According to r²SCAN, Mg3Au2Ga4 (C2/m) has a states at the Fermi level of 0.29 per eV per atom.

At the r2SCAN+rVV10 level, F-43m AlP(111)A on Fm-3m UN2(111), fit 2 shows a work of separation of 2.18 J/m², a shortest distance across of 1.88 Å and an interface dipole of -0.389 eV.

According to r²SCAN, Li2AmF6 (P-31m) has a nearest neighbours (Li–F) of 2.00 Å and a nearest neighbours (Am–F) of 2.16 Å.

At the r²SCAN level, CaNi4GeP2 (P4/mmm) shows a mean Bader basin volume (Ca) of 11.8 Å³, a mean Bader basin volume (Ni) of 12.4 Å³, a mean Bader basin volume (Ge) of 14.4 Å³ and a mean Bader basin volume (P) of 17.0 Å³.

At the HSE06 level, the (100) surface of PdAg3 (Pmmn) (4.7 Å film) shows a work function of 4.68 eV.

According to r²SCAN, C_Ge or C_Si at the Si0.5Ge0.5/Si(001) interface (sheet concentration of 1.69×10¹⁴ atoms/cm²) (remark: the alloy is an ordered stand-in) has a segregation energy (from the interior of Si) of -0.05 eV, a segregation energy (from the interior of Si0.5Ge0.5) of -0.21 eV, a partition energy (inside Si0.5Ge0.5 less inside Si) of 0.17 eV and a shift of the band offsets (Si0.5Ge0.5 less Si) of 0.00 eV.

At the r2SCAN+D3(BJ) level, 2H beta-gallium monoselenide (biaxial ε∥ = -1%, (10-10) plane) shows a lowest optical phonon at the zone centre (negative if imaginary) of 19.33 cm⁻¹.

According to revPBE+D3, gadolinium orthovanadate (GdVO4) (I41/amd) has an elastic constant C33 of 283 GPa, an elastic constant C44 of 42.1 GPa and an elastic constant C66 of 12.1 GPa.

At the r²SCAN level, LaNi2Pt (R-3m) shows a mean spins with what they induce (Ni) of 0.22 μB.

According to r2SCAN+U, CaEu2Cu2O6 (C2/c) has a mean Bader charge (Ca) of 1.57 e, a mean Bader charge (Eu) of 2.00 e, a mean Bader charge (Cu) of 1.12 e and a mean Bader charge (O) of -1.30 e.

At the r²SCAN level, MgZnTe2 (P-4m2) shows a volume of 31.1 Å³/atom.

At the MACE-MPA-0 (machine-learned potential) level, Re3Fe3Ga2 (Pmmm) shows a volume of 13.7 Å³/atom.